DFT results

- cubic ZnNi4Y in F-43m: r2SCAN meta-GGA shear modulus 57 GPa, Young's modulus 152 GPa